Within MACE-MPA-0 (machine-learned potential), SnZnAgNaS₄ (I4̄) is found to have a conventional cell volume (Z = 2) of 393.5 Å³. cubic silver phosphate was studied in r²SCAN, where its volume of the unit cell (Z = 2) equals 218.1 Å³ and its volume per atom equals 13.63 Å³. Within vdW-DF-cx, Hf₂CuSb₃ (P4̄m2) is found to have a conventional cell volume of 129.4 Å³, a number of formula units Z of 1 and a volume per atom of 21.57 Å³. Within r²SCAN, CuNaH₃ (P1̄) is found to have a cell volume V (10 atoms) of 133.0 Å³ and a volume per atom of 13.30 Å³.